DFT results

- Cs₂La₂SSe₃ (P3m1): optPBE-vdW CBM effective mass 0.66 m_0
- RhTa₃W₂ (P4/mmm): r2SCAN calculated E_gap 0.00 eV